Calculations on orthorhombic Al(SO₄)F (space group I2₁2₁2₁) with r2SCAN meta-GGA yield a unit-cell volume of 312.5 Å³ and a number of formula units Z of 4.

Calculations on hcp Mg (space group P6<sub>3</sub>/mmc) with GGA-PBEsol yield a unit-cell volume of 45.00 Å³, a number of atoms in the cell of 2 and a volume per atom of 22.50 Å³.

With GGA-PBEsol, we obtain for monoclinic Zr<sub>4</sub>CdN<sub>6</sub> (space group C2/m) a unit-cell volume of 288.6 Å³ and a number of atoms in the cell of 22.

Calculations on BaZnOS (space group Cmcm) with GGA-PBEsol yield a unit-cell volume (Z = 4) of 303.6 Å³ and a volume per atom of 18.97 Å³.

With PET-MAD-S 1.6 (machine-learned potential), we obtain for orthorhombic Si<sub>3</sub>Ge<sub>2</sub>Sn (space group Imm2) a unit-cell volume (Z = 2) of 279.1 Å³ and a volume per atom of 23.26 Å³.

With SevenNet-0 (machine-learned potential), we obtain for monoclinic Cu<sub>2</sub>SiTe<sub>3</sub> (space group Cm) a unit-cell volume of 318.0 Å³, a number of atoms in the cell of 12 and a volume per atom of 26.50 Å³.

Calculations on tetragonal PtCuCaSi<sub>2</sub> (space group I-4m2) with r2SCAN meta-GGA yield a unit-cell volume (Z = 2) of 167.3 Å³ and a volume per atom of 16.73 Å³.

With HSE06 hybrid DFT, we obtain for rhombohedral MnLa<sub>2</sub>ZnO<sub>6</sub> (space group R-3) a unit-cell volume (hexagonal axes) of 352.5 Å³ and a number of formula units Z of 3.

With rev-vdW-DF2, we obtain for monoclinic Ga<sub>4</sub>InAlTe<sub>3</sub>S<sub>3</sub> (space group Cm) a unit-cell volume of 629.1 Å³ and a number of atoms in the cell of 24.

Calculations on CaPbN2 (space group R-3m) with r2SCAN+rVV10 yield a unit-cell volume (hexagonal axes, Z = 3) of 170.8 Å³ and a volume per atom of 14.23 Å³.

With TPSS, we obtain for orthorhombic PtSi<sub>2</sub> (space group Pnnm) a unit-cell volume (6 atoms) of 95.56 Å³ and a volume per atom of 15.93 Å³.

With HSE06 hybrid DFT, we obtain for Ta3NbSn8 (space group P422) a unit-cell volume of 265.6 Å³ and a number of formula units Z of 1.

Calculations on monoclinic GaCrInF<sub>6</sub> (space group C2) with PET-OMat-S (machine-learned potential) yield a unit-cell volume (18 atoms) of 312.7 Å³ and a volume per atom of 17.37 Å³.

Calculations on monoclinic C<sub>6</sub>N<sub>12</sub>O<sub>16</sub> (space group P2<sub>1</sub>/c) with PET-OMAD-S+D3(BJ) (machine-learned potential) yield a unit-cell volume (68 atoms) of 828.1 Å³.

With DFT-LDA, we obtain for trigonal Ni<sub>25</sub>Si<sub>9</sub> (space group P-3) a unit-cell volume of 349.9 Å³ and a number of atoms in the cell of 34.

With r2SCAN meta-GGA, we obtain for monoclinic Na<sub>4</sub>H<sub>2</sub>O<sub>2</sub>BrCl (space group Pm) a unit-cell volume of 158.6 Å³, a number of atoms in the cell of 10 and a volume per atom of 15.86 Å³.

Calculations on wurtzite ZnS with r2SCAN meta-GGA yield a unit-cell volume of 78.27 Å³ and a number of formula units Z of 2.

Calculations on orthorhombic AgEu (space group Pnma) with GGA-PBEsol yield a unit-cell volume (8 atoms) of 216.5 Å³.

With GGA-PBEsol, we obtain for monoclinic Al<sub>4</sub>Co<sub>4</sub>MoNbTi<sub>2</sub> (space group Cm) a unit-cell volume (24 atoms) of 319.8 Å³.

With GGA-PBEsol, we obtain for tetragonal Hf<sub>2</sub>SrBaO<sub>6</sub> (space group P4/mmm) a unit-cell volume of 139.9 Å³ and a number of atoms in the cell of 10.

Calculations on monoclinic NbTaN<sub>2</sub> (space group Pm) with r2SCAN meta-GGA yield a unit-cell volume of 137.5 Å³ and a number of formula units Z of 3.

With r2SCAN meta-GGA, we obtain for tetragonal VNb<sub>8</sub> (space group I4/mmm) a unit-cell volume (18 atoms) of 317.5 Å³ and a volume per atom of 17.64 Å³.

Calculations on hexagonal ZrSc<sub>6</sub>Y (space group P-6m2) with r2SCAN meta-GGA yield a unit-cell volume of 204.7 Å³ and a number of atoms in the cell of 8.

With r2SCAN+D3(BJ), we obtain for orthorhombic C<sub>2</sub>Cl<sub>4</sub>N<sub>3</sub>P (space group Cmcm) a unit-cell volume of 773.4 Å³, a number of formula units Z of 4 and a volume per atom of 19.34 Å³.

With r2SCAN meta-GGA, we obtain for SrPd2Ga2 (space group I4/mmm) a unit-cell volume of 201.5 Å³ and a number of atoms in the cell of 10.

With PET-OMAD-S (machine-learned potential), we obtain for orthorhombic In<sub>2</sub>S<sub>3</sub> (space group Imm2) a unit-cell volume of 257.2 Å³ and a number of atoms in the cell of 10.

With GGA-PBEsol, we obtain for triclinic Sn₄Cd₄SeSTe₆ (space group P-1) a unit-cell volume of 438.4 Å³, a number of atoms in the cell of 16 and a volume per atom of 27.40 Å³.

Calculations on orthorhombic WV<sub>2</sub>Ge<sub>2</sub>Si<sub>4</sub> (space group C222) with GGA-PBEsol yield a unit-cell volume of 240.2 Å³ and a number of atoms in the cell of 18.

Calculations on tetragonal SnCd<sub>2</sub>GeAs<sub>4</sub> (space group I-4) with r2SCAN meta-GGA yield a unit-cell volume of 428.7 Å³ and a number of formula units Z of 2.

Calculations on Cs40Na10CrAg9Bi20 (space group P-1) with r2SCAN meta-GGA yield a unit-cell volume of 3771 Å³ and a number of formula units Z of 1.

Calculations on LiNd2HO3 (space group Immm) with r2SCAN meta-GGA yield a unit-cell volume (14 atoms) of 163.0 Å³.

With HSE06 hybrid DFT, we obtain for orthorhombic VSnHf<sub>2</sub>O<sub>8</sub> (space group Cmm2) a unit-cell volume (24 atoms) of 280.7 Å³.